Calculated properties

According to r²SCAN, Mn12Ta12C5 (Imm2) has a conventional cell volume of 796.9 Å³, a number of formula units Z of 2 and a volume per atom of 13.74 Å³.
At the SCAN level, NaBO2 (sodium metaborate) (R-3c) shows a conventional cell volume (hexagonal axes) of 758.9 Å³ and a number of atoms in the cell of 72.
At the PBEsol level, delafossite CuLaO2 (R-3m) shows a conventional cell volume (hexagonal axes, Z = 3) of 212.3 Å³ and a volume per atom of 17.69 Å³.
According to r²SCAN, Sn2GeC2 (Imm2) (remark: doubtful: the cells may differ in a second way, such as a distortion that only some of them made, so their differences needn't come from the stated change) has a conventional cell volume of 385.9 Å³ and a number of formula units Z of 4.